## tetragonal RhAl7 in P4/mmm
r2SCAN+SOC results
cell volume (8 atoms): 121.1 Å³

## Sc2Hf3Co3Cu2Sn2Sb3 in R3m
r2SCAN results
unit cell volume (hexagonal axes): 846.4 Å³
number of atoms in the cell: 45
volume per atom: 18.81 Å³

## tetragonal HfZrS4 in P-4m2
PET-OMat-S+D3(BJ) (machine-learned potential) results
volume of the conventional unit cell: 120.9 Å³
number of atoms in the cell: 6
volume per atom: 20.15 Å³

## Hf2Zr2Tl2C3 in P-3m1
r2SCAN results
unit cell volume: 150.8 Å³
number of atoms in the cell: 9

## tetragonal LiMgAs in P4/nmm
r2SCAN+rVV10 results
cell volume V: 120.9 Å³
number of formula units Z: 2

## monoclinic Fe2Ga2Se5 in C2/m
r2SCAN+rVV10 results
conventional cell volume: 395.8 Å³
number of atoms in the cell: 18

## rhombohedral PtBrCl in R-3m
r2SCAN+rVV10 results
unit cell volume (hexagonal axes): 1354 Å³
number of atoms in the cell: 54
volume per atom: 25.07 Å³

## rhombohedral InAl3P3Sb in R3m
PBEsol results
cell volume V (hexagonal axes, 24 atoms): 567.7 Å³

## rhombohedral Pb3Zn2S5 in R-3m
PBEsol results
cell volume V (hexagonal axes, 30 atoms): 641.1 Å³

## Mo3Al5 in Fmm2
HSE06 results
volume of the unit cell (Z = 4): 488.8 Å³

## Ti3WMo2B4 in Amm2
r2SCAN results
unit-cell volume (Z = 2): 225.8 Å³

## monoclinic CdHg3Se4 in Cm
r2SCAN results
unit cell volume: 470.5 Å³
number of formula units Z: 2

## orthorhombic uranyl dibromide in Pnma
r2SCAN results
unit cell volume (Z = 4): 472.0 Å³
volume per atom: 23.60 Å³

## orthorhombic Sr2CuNiCoFeN4 in Pccm
r2SCAN results
unit cell volume: 257.2 Å³
number of atoms in the cell: 20
volume per atom: 12.86 Å³

## tetragonal CaGaN in P4/nmm
r2SCAN results
cell volume: 95.71 Å³
number of atoms in the cell: 6

## Os2O5 in C2/m
r2SCAN results
unit cell volume (Z = 2): 180.0 Å³
volume per atom: 12.85 Å³

## monoclinic Sr2CaPd3Si6 in C2/m
SevenNet-0 (machine-learned potential) results
unit-cell volume (Z = 2): 489.0 Å³

## L21 Pd2HfAl
PBE results
unit-cell volume: 266.2 Å³
number of formula units Z: 4

## trigonal LaInCu2O4 in P-3m1
AM05 results
cell volume V: 129.6 Å³
number of formula units Z: 1

## monoclinic Sn2GeSi in Pm
PBE results
conventional cell volume: 346.0 Å³
number of atoms in the cell: 12

## face-centered cubic metallic silver
PBEsol results
volume of the unit cell: 66.56 Å³
number of atoms in the cell: 4

## triclinic NaTl2TiI6 in P1
r2SCAN+U+rVV10 results
unit cell volume: 382.2 Å³
number of atoms in the cell: 10

## monoclinic Ba3LaPt2O9 in C2/c
r2SCAN results
cell volume V: 945.6 Å³
number of formula units Z: 4
volume per atom: 15.76 Å³

## monoclinic PbCd5S2Se4 in Cm
PBEsol results
unit cell volume (Z = 2): 683.7 Å³